{"compound": "Sn3TiS3Se5", "space_group": "P3m1, No. 156", "method": "PET-MAD-S 1.6+D3(BJ) (machine-learned potential)", "conventional cell volume (Z = 1) [Å³]": 287.6}
{"compound": "V4C3", "space_group": "C2/m, No. 12", "method": "vdW-DF3-opt1", "conventional cell volume (Z = 2) [Å³]": 137.2, "volume per atom [Å³]": 9.802}
{"compound": "CsSrBr3 (cesium strontium bromide)", "space_group": "Pnma, No. 62", "method": "r2SCAN+rVV10", "conventional cell volume (Z = 4) [Å³]": 796.2}
{"compound": "Te4As3PI4", "space_group": "P3m1, No. 156", "method": "SCAN+rVV10", "conventional cell volume (Z = 1) [Å³]": 376.9}
{"compound": "FeLiCl4", "space_group": "I-4, No. 82", "method": "PBEsol", "conventional cell volume [Å³]": 324.0, "number of atoms in the cell": 12}
{"compound": "Sr2YTaO6 (strontium yttrium tantalate)", "space_group": "I4/m, No. 87", "method": "MACE-MPA-0 (machine-learned potential)", "conventional cell volume [Å³]": 292.1, "number of atoms in the cell": 20, "volume per atom [Å³]": 14.61}
{"compound": "MoCdBr6", "space_group": "C2, No. 5", "method": "r2SCAN+rVV10", "conventional cell volume [Å³]": 474.4, "number of formula units Z": 2}
{"compound": "InPd6Ge", "space_group": "Fmmm, No. 69", "method": "BEEF-vdW", "conventional cell volume [Å³]": 522.7, "number of formula units Z": 4}
{"compound": "Al3MgGeN5", "space_group": "Cmc21, No. 36", "method": "HSEsol", "conventional cell volume (Z = 4) [Å³]": 428.8}
{"compound": "InRhRuHf", "space_group": "F-43m, No. 216", "method": "SG4", "conventional cell volume (16 atoms) [Å³]": 259.6}
{"compound": "Mg2SnSi2O8", "space_group": "C2/m", "method": "r2SCAN", "conventional cell volume (26 atoms) [Å³]": 262.9}
{"compound": "CsTaN2", "space_group": "I-42d", "method": "LAK", "conventional cell volume (16 atoms) [Å³]": 349.2}
{"compound": "Sc4MgHfOs4", "space_group": "P4/m", "method": "r2SCAN", "conventional cell volume (10 atoms) [Å³]": 182.9, "volume per atom [Å³]": 18.29}
{"compound": "HgRb2I2F2", "space_group": "I4/mmm, No. 139", "method": "r2SCAN+rVV10", "conventional cell volume [Å³]": 402.9, "number of atoms in the cell": 14}
{"compound": "Rb3Ce2AcSe6", "space_group": "C2/m", "method": "r2SCAN+rVV10", "conventional cell volume [Å³]": 813.6, "number of atoms in the cell": 24}
{"compound": "Lu2Se3 (lutetium sesquiselenide)", "space_group": "R-3c, No. 167", "method": "B3PW91", "conventional cell volume (hexagonal axes, Z = 6) [Å³]": 825.7}
{"compound": "antifluorite disodium telluride", "method": "PBE", "conventional cell volume [Å³]": 394.7, "number of formula units Z": 4, "volume per atom [Å³]": 32.89}
{"compound": "AlAu2Sr2", "space_group": "Fdd2, No. 43", "method": "r2SCAN", "conventional cell volume [Å³]": 1069, "number of formula units Z": 8, "volume per atom [Å³]": 26.73}
{"compound": "YRh2Si2", "space_group": "I4/mmm", "method": "r2SCAN", "conventional cell volume [Å³]": 162.3, "number of atoms in the cell": 10, "volume per atom [Å³]": 16.23}
{"compound": "Y4SnSiS2", "space_group": "I-4m2", "method": "PBEsol", "conventional cell volume [Å³]": 376.6, "number of formula units Z": 2, "volume per atom [Å³]": 23.54}
{"compound": "YNbO4", "space_group": "P2/c", "method": "PBEsol", "conventional cell volume (Z = 2) [Å³]": 144.2}
{"compound": "Sn2TiSe6", "space_group": "P-31m, No. 162", "method": "LDA", "remark": "doubtful: it relaxed to a cell whose proportions differ from the given one's by over 8%", "conventional cell volume (Z = 1) [Å³]": 209.6}
{"compound": "Ca3Cu2V3O12", "space_group": "Fddd", "method": "r2SCAN+U", "conventional cell volume (Z = 16) [Å³]": 3821, "volume per atom [Å³]": 11.94}
{"compound": "PbRuO3", "space_group": "Pm-3m", "method": "r2SCAN", "conventional cell volume [Å³]": 62.22, "number of atoms in the cell": 5, "volume per atom [Å³]": 12.44}